Computed values

PBEsol+DMFT predicts that FeNi2Te4 [C2/m, No. 12] has a γ of 19.992 mJ/(mol K²).

PBEsol+DMFT gives Ti3Si5 [P-62m, No. 189] (on the lattice of Sc3Si5) a γ of 16.216 mJ/(mol K²).